Computed values

Compound  Symmetry  Case  Theory  Thermoelectric power at 900 K and a carrier density of 1e+18 cm⁻³ [μV K⁻¹]  Thermoelectric power at 900 K and a carrier density of 1e+19 cm⁻³ [μV K⁻¹]  Thermoelectric power at 900 K and a carrier density of 1e+20 cm⁻³ [μV K⁻¹]  Thermoelectric power at 900 K and a carrier density of 1e+21 cm⁻³ [μV K⁻¹]
orthorhombic Sr₂BiAlS₅  Cmc2₁  negative charge carriers (e⁻)  HSE06 + SOC  -670  -472  -274  -80
rhombohedral LaMoN₃  R3c  negative charge carriers (e⁻)  HSE06 + SOC  -776  -578  -381  -194
rhombohedral GaAlO₃  R32  hole carriers  r2SCAN + SOC  876  678  480  283
BaCa(O2)2  P-1  electrons  r2SCAN + SOC  -643  -445  -254  -99
orthorhombic BaLaAgSe₃  Cmcm  hole carriers  HSE06 + SOC  659  462  269  111
rhombohedral YI₃  R3̄  negative charge carriers (e⁻)  r2SCAN + SOC  -790  -592  -394  -194
monoclinic SnTaF₇  P2₁/m  hole carriers  HSE06 + SOC  825  626  428  226
orthorhombic Cd₄TeSe₃  Pmm2  hole carriers  HSE06 + SOC  624  429  238  85